DFT results

Task: estimate the DFT-r2SCAN result for KNaSmTaO5 (space group P4/nmm).
Answer: vibrational entropy at 50 K 20.7 J/(mol K), vibrational entropy at 100 K 65.7 J/(mol K), vibrational entropy at 200 K 150.3 J/(mol K), vibrational entropy at 298 K 216.9 J/(mol K), vibrational entropy at 600 K 355.5 J/(mol K) and vibrational entropy at 1000 K 466.2 J/(mol K)

Q: What does r²SCAN+rVV10 give for Ba3As2P (space group P-62m)?
A: The vibrational entropy at 50 K is 41.4 J/(mol K), the vibrational entropy at 100 K is 108.0 J/(mol K), the vibrational entropy at 200 K is 198.0 J/(mol K), the vibrational entropy at 298 K is 255.0 J/(mol K), the vibrational entropy at 600 K is 357.6 J/(mol K) and the vibrational entropy at 1000 K is 433.8 J/(mol K).